DFT results

With RPA+ on HSE06's orbitals, we obtain for the point defect v_O^{0} (on the site with bonds of Al 1.75, Al 1.87, Al 1.87 Å) in θ-Al2O3 (q = 0) (remark: this method missed its lab check) a formation energy referenced to half an isolated O2 molecule of 7.13 eV.
Calculations on Ge on Hf's site in amorphous HfSiO4 (mean over sites, Fermi level at the valence band's top, against Ge and hcp Hf) with r²SCAN (remark: the same calculation in HSE06 failed its lab check; a learned potential made the glass) yield a formation energy in charge state +1 of 6.41 eV, a formation energy in charge state 0 of 6.43 eV, a formation energy in charge state -1 of 9.59 eV and a formation energy in charge state -2 of 12.18 eV.